First-principles data

Within r2SCAN+U, tetragonal MoAg2O5 (I41/a, No. 88) is found to have a shear modulus of 25 GPa and a Young's modulus of 67 GPa.
Within r2SCAN, Pt2CuGa (P4/mmm) is found to have a shear modulus of 78.0 GPa, a Young's modulus of 208 GPa, a Poisson ratio of 0.34, a density of 15.6 g/cm³, a hydrostatic bulk modulus of 212 GPa and a universal anisotropy index of 0.40.